Calculated properties

Q: What does HSE06 hybrid DFT give for Pt4Cu3Sb [I4/mmm]?
A: The calculated band-gap energy (incl. SOC) is 0.00 eV.

Q: What does r2SCAN with HSE06 band edges give for a native Hf interstitial in Ba2Hf3O8 [C2/m] (remark: further charges may be stable)?
A: The free-to-bound emission linewidth at 300 K (hole capture in charge state +3) is 0.62 eV.

Task: estimate the HSE03 result for ScCoNiGe2 [I-4m2].
Answer: electronic density of states near the Fermi level (within about 0.4 eV) 0.342 states/eV per atom, spin polarisation in the vicinity of the Fermi level 5.27 % and maximum local spin moment 1.614 μB

Task: estimate the r2SCAN meta-GGA result for Ba2AlSbO6 [Fm-3m] (remark: without LO-TO splitting).
Answer: top zone-centre optical mode 721 1/cm

Task: estimate the r2SCAN+U result for NiVO4 [C2/m] (evaluated at temperature T = 600 K).
Answer: frequency at which the normalised accumulated lattice thermal conductivity reaches 50% 78 1/cm and frequency at which the normalised accumulated lattice thermal conductivity reaches 90% 294 1/cm

In experiments on Sr3Al2As4 (C2/c), the density is 4.259 g/cm³ (monoclinic, 200 K, from X-ray cell).
Q: What does r2SCAN+rVV10 give for Sr3Al2As4 [C2/c]?
A: The modulus of rigidity (G) is 30.7 GPa, the Young's modulus is 76.8 GPa, the Poisson's ratio (μ) is 0.25, the mass per unit volume is 4.27 g/cm3, the bulk modulus is 50.7 GPa and the universal anisotropy index A^U is 0.51.

Task: estimate the r2SCAN meta-GGA result for La2ScAl [P4mm].
Answer: mean Bader atomic volume of lanthanum 32.7 Å3, mean Bader atomic volume of scandium 17.9 Å3 and mean Bader atomic volume of aluminum 31.8 Å3

Q: What does r2SCAN meta-GGA give for F at the O position (site 2 of 2) in ZnCr2SnO6 [R3] (site fraction 1/24)?
A: The cell parameter a is 5.165 Å, the unit cell dimension c is 13.80 Å, the average of the 4 shortest interatomic distances from the doping site is 2.168 Å and the per-atom volume change ΔV/V0 is 1.398 %.

Q: What does r2SCAN meta-GGA give for the 119Sn nuclear gamma resonance (NGR) spectrum of Y2FeSn4 [Amm2]?
A: The average Mössbauer isomer shift (IS) referenced to CaSnO3 or SnO2 is 2.00 mm/s.

Task: estimate the r2SCAN meta-GGA result for the (11-20) surface of In2(CN2)3 [R-3c] (ending in CN4 over 2 C).
Answer: surface relaxation Δz of the outer C atoms (relative to the slab center, outward positive) -0.06 Å and surface relaxation Δz of the outer N atoms (relative to the slab center, outward positive) -0.04 Å

Q: What does r2SCAN+SOC give for V4AuGeN2 [P-6m2]?
A: The orbital magnetic moment of gold with spins along c is 0.027 μB and the orbital moment μL of Au for spins parallel to the a axis is 0.019 μB.

Q: What does r2SCAN meta-GGA give for Mo3BN5 [P-1]?
A: The mass per unit volume is 6.77 g/cm3, the E_compound − E_competing phases is 51 meV atom⁻¹, the E_coh is 5.92 eV atom⁻¹ and the density of states at the Fermi level is 0.12 per eV per atom.

Q: What does r2SCAN meta-GGA give for La2Ir4InSi3 [P-4m2]?
A: The real relative permittivity (n² − k²) at 633 nm is 2.8 and the imaginary part of the dielectric constant at a wavelength of 633 nm is 16.

Task: estimate the r2SCAN meta-GGA result for Al2Sn2S5 [Pna2_1] (remark: signs depend on the cell's orientation).
Answer: ionic Pockels tensor component r33^ion -10.2 pm/V, ionic Pockels tensor component r23^ion -3.09 pm/V, ionic Pockels tensor component r42^ion -0.14 pm/V, ionic Pockels tensor component r51^ion -0.83 pm/V and ionic Pockels tensor component r13^ion 0.44 pm/V

Q: What does PBEsol+DMFT give for Cu3Pb3Se5Te [P3m1]?
A: The largest persistent d-electron local moment in the paramagnet is 0.008 μB, the maximum instantaneous local moment of a d shell is 0.247 μB and the quasi-particle mass in units of the bare band mass is 1.000.

Task: estimate the PBEsol, with HSE06's band energies result for chalcopyrite LiGaTe2.
Answer: acoustic-mode share of the resistance to electron transport, to the nearest 5 percent 5 %, electron transport relaxation time τe 17 fs, electron mobility along the highest-mobility axis (full matrix elements) 41 cm2/V·s, abs(S) at ne = 10¹⁸ cm⁻³ (same model) 470 μV/K, m*_DOS (electrons, HSE06 bands) 1.41 mₑ and μe ⊥ c (tetragonal, trigonal or hexagonal) 41 cm2/V·s